DFT results

Calculations on Sc3AlN4 (space group C2/m) with SevenNet-0 (machine-learned potential) yield an energy relative to the P2/m order of -19.77 meV/atom.